Calculated properties

ZnCd2Te3 (space group Cc), Al_Zn center by hybrid DFT (HSE06) => transition level above valence band (+1/0) 1.75 eV, transition level below conduction band (+1/0) 0.01 eV
chalcopyrite CuInS2 (space group I-42d), In on Cu's site by hybrid DFT (HSE06) (remark: further charges may be stable) => transition level above valence band (+2/+1) 1.14 eV, transition level below conduction band (+2/+1) 0.05 eV, transition level above valence band (+1/0) 1.18 eV, transition level below conduction band (+1/0) 0.01 eV
alpha-Mg3Bi2 (space group P-3m1), interstitial Mg by r2SCAN+rVV10 with HSE06 band edges (remark: further charges may be stable) => transition level above valence band (+2/+1) 0.23 eV, transition level below conduction band (+2/+1) 0.01 eV, transition level above valence band (+1/0) 0.24 eV, transition level below conduction band (+1/0) 0.00 eV
KNd(SO4)2·H2O (space group P21/c), K_i center by hybrid DFT (HSE06) (remark: further charges may be stable; 4f levels left out) => transition level above valence band (+1/0) 6.65 eV, transition level below conduction band (+1/0) 0.88 eV
MoN2 (space group P63/mmc), Si_N center by DD-RSH-CAM => transition level above valence band (0/-1) 0.03 eV, transition level below conduction band (0/-1) 1.44 eV
Bi2Ca2Se5 (space group P-3m1), V_Bi center by r2SCAN+rVV10 with HSE06 band edges (remark: further charges may be stable) => transition level above valence band (+1/-3) 0.54 eV, transition level below conduction band (+1/-3) 0.90 eV
α-quartz SiO2 (space group P3221), F on O's site next to F on O's site by hybrid DFT (HSE06) => transition level above valence band (+2/0) 3.37 eV, transition level below conduction band (+2/0) 4.41 eV, transition level above valence band (0/-2) 7.11 eV, transition level below conduction band (0/-2) 0.68 eV
BaGeTeO6 (space group P312), K_Ba center by r2SCAN with HSE06 band edges => transition level above valence band (0/-1) 1.23 eV, transition level below conduction band (0/-1) 3.79 eV
Ca8SrAs6 (space group R-3), Se_As center by r2SCAN+rVV10 with HSE06 band edges (remark: further charges may be stable) => transition level above valence band (+1/0) 1.99 eV, transition level below conduction band (+1/0) 0.06 eV
Zn4SeS3 (space group P-43m), Al_Zn center by hybrid DFT (HSE06) => transition level above valence band (+1/0) 3.03 eV, transition level below conduction band (+1/0) 0.03 eV
In2Zn3Se6 (space group R3), Se_In center, 3a site at (0, 0, 0.16) by hybrid DFT (HSE06) => transition level above valence band (+1/0) 0.73 eV, transition level below conduction band (+1/0) 1.16 eV, transition level above valence band (0/-1) 1.04 eV, transition level below conduction band (0/-1) 0.84 eV
CuYOSe (space group P4/nmm), vanadium atom occupying a Cu lattice site by DD-RSH-CAM => transition level above valence band (-1/-2) 2.96 eV, transition level below conduction band (-1/-2) 0.05 eV